CsSbSe2 in P2_1/c, at the r2SCAN+rVV10 geometry; HSE06; calculated Eg 1.92 eV